Computed values

Sr4Zn2In (R-3m) | r2SCAN meta-GGA | ΔEf: -0.23 eV/atom
Ca8Pt2Sb (C2/m) | r2SCAN meta-GGA | electric field gradient Vzz at Sb: 15.1 ×10²¹ V/m² | ηQ(Sb): 0.63 | absolute value of the nuclear quadrupole coupling constant of antimony: 198 MHz | highest Sb NQR frequency: 55.6 MHz